{"compound": "rhombohedral RhBiO3", "space_group": "No. 148", "method": "HSE06 hybrid DFT", "volume of the unit cell (hexagonal axes, 30 atoms) [Å³]": 504.6}
{"compound": "NiFe2Al2Te3", "space_group": "P-3m1", "method": "r2SCAN meta-GGA", "volume of the unit cell [Å³]": 373.0, "number of formula units Z": 2, "volume per atom [Å³]": 23.31}
{"compound": "trigonal WMnBaO6", "space_group": "No. 149", "method": "r2SCAN meta-GGA", "volume of the unit cell [Å³]": 129.8, "number of formula units Z": 1}
{"compound": "cubic Ni6Bi4O19", "space_group": "No. 197", "method": "r2SCAN meta-GGA", "volume of the unit cell [Å³]": 619.4, "number of atoms in the cell": 58}
{"compound": "tetragonal Ca5Sr4Ba", "space_group": "No. 123", "method": "r2SCAN meta-GGA", "volume of the unit cell [Å³]": 506.2, "number of formula units Z": 1}
{"compound": "monoclinic NiPdGe", "space_group": "No. 11", "method": "GGA-PBEsol", "volume of the unit cell [Å³]": 79.67, "number of atoms in the cell": 6}
{"compound": "tetragonal CuTaGe2", "space_group": "No. 129", "method": "r2SCAN meta-GGA", "volume of the unit cell (Z = 2) [Å³]": 120.5, "volume per atom [Å³]": 15.06}
{"compound": "SrPtSi2", "space_group": "Cmcm", "method": "r²SCAN+rVV10", "volume of the unit cell [Å³]": 317.1, "number of formula units Z": 4, "volume per atom [Å³]": 19.82}